DFT results

Within HISS, orthorhombic Sc2 Se3 (Pnma) is found to have a volume of the unit cell of 428.5 Å³ and a number of atoms in the cell of 20.